formula; space group; system; theory; remark; defect formation energy at mid-gap [eV]
rhombohedral RbDyS2; R-3m; point defect Dy_i, in the growth limit that most favours this defect; r2SCAN+rVV10 with HSE06 band edges; -; 1.70
tetragonal AgAuF4 (silver tetrafluoroaurate); I4/mcm; point defect S_F, in the growth limit that most favours this defect; r2SCAN with HSE06 band edges; -; 3.33
monoclinic AgMg2InSe4; Cm; point defect N_Se, Wyckoff position 2a at (0.19, 0, 0.2), chemical potentials most favourable to the defect; r2SCAN+rVV10 with HSE06 band edges; -; 3.08
rhombohedral Na4CdU3N8; R-3m; point defect V_N, Wyckoff site 18h, x = 0.15, y = 0.85, z = 0.1, in equilibrium with the competing phases the compound would decompose into; r2SCAN with HSE06 band edges; -; 1.58
tetragonal Ba3In2O6; I4/mmm; point defect Sn_In, in the growth limit that most favours this defect; r2SCAN with HSE06 band edges; -; -0.47
Al3AgAs2Te2; P-4m2; substitutional Tb impurity at the Ag site, in the growth that favours it most; r2SCAN+rVV10 with HSE06 band edges; further charges may be stable; 2.44
WMo3Se2S6; P-6m2; S vacancy, site 2g at 0 0 0.31, in the growth that favours it most; r2SCAN+rVV10 with HSE06 band edges; -; 1.80
MgCd7Te8; F-43m; Fe on Mg's site, in the growth that favours it most; r2SCAN+rVV10 with HSE06 band edges; -; 0.48